| compound | space group | functional | result |
|---|---|---|---|
| CoNiCu2 | P3m1, no. 156 | EAM (force field) | unit cell volume (4 atoms) 45.75 Å³; volume per atom 11.44 Å³ |
| BaTiAu4Al4 | P4mm, no. 99 | PET-OMat-S (machine-learned potential) | unit cell volume 206.6 Å³; number of formula units Z 1 |
| SrCuSF | Cmme, no. 67 | r2SCAN meta-GGA | unit cell volume 291.2 Å³; number of atoms in the cell 16 |
| tetragonal CsN3 | - | r2SCANh | unit cell volume (16 atoms) 348.8 Å³ |
| HgCd3S2Se2 | P3m1, no. 156 | Stillinger-Weber (force field) | unit cell volume 210.3 Å³; number of formula units Z 1; volume per atom 26.29 Å³ |
| Fe5Al2C3 | R-3m, no. 166 | SevenNet-l3i5 (machine-learned potential) | unit cell volume (hexagonal axes) 301.7 Å³; number of atoms in the cell 30 |
| MgHg2Zn3Te6 | P3m1, no. 156 | r2SCAN+D3(BJ)-ATM | unit cell volume 374.8 Å³; number of atoms in the cell 12 |
| BaAlBSnO6 | R3, no. 146 | MACE-MPA-0 (machine-learned potential) | unit cell volume (hexagonal axes, Z = 3) 437.4 Å³ |
| Ba2Ge2Se5 | Pnma | r2SCANh | unit cell volume (36 atoms) 1093 Å³ |
| Sr3Cu2Zn2Sb4 | P-3m1 | DFT (PBEsol) | unit cell volume (Z = 1) 283.7 Å³; volume per atom 25.79 Å³ |
| HfTaV2O6 | R3, no. 146 | CHGNet 0.3.0 (machine-learned potential) | unit cell volume (hexagonal axes, Z = 3) 360.2 Å³ |
| Na2Be2PAs | P-6m2, no. 187 | N12 | unit cell volume 104.1 Å³; number of atoms in the cell 6; volume per atom 17.34 Å³ |